Within DFT-r2SCAN, NaCaSi₄ (R-3m) is found to have a ratio of the second-largest to the largest principal plasma energy of 1, a flat-surface solar absorptance of 64 %, a T_vis (daylight, 10 nm thick film) of 48 %, a −Re(ε)/Im(ε) at a wavelength of 250 nm of 0.19, a reflectance R at λ = 250 nm of 52 % and a polarization contrast in reflectance at 250 nm of 16 points.

NbMo2Al (P42/mmc) was studied in DFT-r2SCAN, where its ratio of the second-largest to the largest principal plasma energy equals 0.76, its flat-surface solar absorptance equals 38 %, its T_vis (daylight, 10 nm thick film) equals 16 %, its −Re(ε)/Im(ε) at a wavelength of 633 nm equals 0.00, its reflectance R at λ = 633 nm equals 57 % and its polarization contrast in reflectance at 633 nm equals 2 points.

TmMgSn (I4/mmm) was studied in DFT-r2SCAN, where its ratio of the second-largest to the largest principal plasma energy equals 1, its flat-surface solar absorptance equals 50 %, its T_vis (daylight, 10 nm thick film) equals 26 %, its −Re(ε)/Im(ε) at a wavelength of 633 nm equals 0.00, its reflectance R at λ = 633 nm equals 44 % and its polarization contrast in reflectance at 633 nm equals 8 points.

Bi₄AsSe₇ (P-3m1) was studied in DFT-r2SCAN, where its ratio of the second-largest to the largest principal plasma energy equals 1, its flat-surface solar absorptance equals 46 %, its T_vis (daylight, 10 nm thick film) equals 10 %, its −Re(ε)/Im(ε) at a wavelength of 633 nm equals 0.00, its reflectance R at λ = 633 nm equals 55 % and its polarization contrast in reflectance at 633 nm equals 6 points.